Simulation summary

We ran PET-OMat-S (machine-learned potential) on Hf-site K in 1T-hafnium(IV) telluride (substituted fraction x = 1/9) (remark: doubtful: it includes the strain energy of another functional's geometry) and found that its substitution energy E_sub is 2.73 eV.
When tetragonal Pd3Si (I-4) is calculated with r²SCAN, the absorption cross section per particle volume (C_abs/V) for a small sphere immersed in water, 400 to 700 nm is 20 μm²/μm³ and the absorption cross section per particle volume (C_abs/V) for a small sphere immersed in water, 700 to 1350 nm is 5.3 μm²/μm³.
We ran r²SCAN on orthorhombic Mn3Ru4Al (Pmmm) and found that its EFG tensor eigenvalue V_zz for Al is -0.49 ×10²¹ V/m², its asymmetry parameter of the electric field gradient at Al is 0.83, its absolute value of the nuclear quadrupole coupling constant of aluminum is 1.74 MHz and its Al NQR frequency ν_NQR (highest line) is 0.474 MHz.
We ran r²SCAN on W3MoCr4 (P4/mmm) and found that its net magnetization is 0.04 μB per atom.
We ran r2SCAN+rVV10 on monoclinic CrMn2I6 (C2/m) (+1% (001) biaxial strain) and found that its net magnetization is 1.56 μB per atom.
We ran r2SCAN+rVV10 with HSE06 band edges on Co on V's site in VO(PO4) (P4/n) and found that its ZPL (h⁺ capture at q = -2) is 2.40 eV, its Franck-Condon shift d_FC for capture of a hole by a center of charge -2 is 0.65 eV, its average phonon energy for hole capture in charge state -2 is 90 meV, its Huang–Rhys factor (lower bound) for hole capture in the -2 charge state is 7.2, its classical hole capture barrier from the configuration coordinate diagram (initial charge -2) is 1.19 eV and its PL band maximum ħω_max for radiative capture of a VBM hole in charge state -2 is 1.76 eV.
We ran r²SCAN on monoclinic HfAu9 (C2/m) and found that its elastic tensor component C11 is 188 GPa, its elastic tensor component C12 is 149 GPa, its elastic tensor component C13 is 129 GPa, its elastic tensor component C22 is 185 GPa, its elastic tensor component C23 is 139 GPa and its elastic tensor component C33 is 195 GPa.
We ran r2SCAN+rVV10 on trigonal RbKPaCl6 (P-31c) and found that its computed E_g^dir is 1.37 eV and its computed band-gap energy (incl. SOC) is 1.09 eV.